Compound, Space group, Theory, Result
Ba3ZrNb2O9, "P63/mmc, No. 194", DFT-HSE06, unit cell volume 434.4 Å³; number of formula units Z 2
LaAl, Cmcm, r2SCAN+rVV10, unit cell volume 420.0 Å³; number of formula units Z 8
Li9SbAs2, "P-3m1, No. 164", DFT-HSE06, unit cell volume (Z = 1) 182.3 Å³
Cu5SnSi, "P4/mmm, No. 123", DFT-PBEsol, unit cell volume (7 atoms) 96.04 Å³; volume per atom 13.72 Å³
MoCu2, "C2/c, No. 15", EAM (force field), unit cell volume (Z = 4) 166.0 Å³
L12 TiIr3, -, DFT-r2SCAN, unit cell volume 57.12 Å³; number of formula units Z 1
ordered In0.75Ga0.25P, "P3m1, No. 156", PBEsol+D3(BJ), unit cell volume (8 atoms) 190.2 Å³
InSc2AlN4, "P2/m, No. 10", PET-OMAD-S (machine-learned potential), unit cell volume 86.73 Å³; number of formula units Z 1
Sc4CoRu, "I422, No. 97", DFT-r2SCAN, unit cell volume 230.5 Å³; number of formula units Z 2
EuCd2P2, "P-3m1, No. 164", vdW-DF3-opt2, unit cell volume 112.8 Å³; number of atoms in the cell 5
CdGa4S7, C2/c, MACE-MPA-0 (machine-learned potential), unit cell volume (48 atoms) 1136 Å³; volume per atom 23.66 Å³
Y2CoRu2, "Cmce, No. 64", DFT-r2SCAN, unit cell volume (20 atoms) 390.2 Å³
CaAu3InAl, "C2/c, No. 15", DFT-r2SCAN, unit cell volume (Z = 4) 520.1 Å³
RuAl, "Cmme, No. 67", PET-OMAD-S (machine-learned potential), unit cell volume 216.9 Å³; number of atoms in the cell 16
Sn3TeSe2, "P-3m1, No. 164", r2SCAN+rVV10, unit cell volume 169.8 Å³; number of formula units Z 1
Li2O, Pn-3m, DFT-PBE, unit cell volume (Z = 2) 74.07 Å³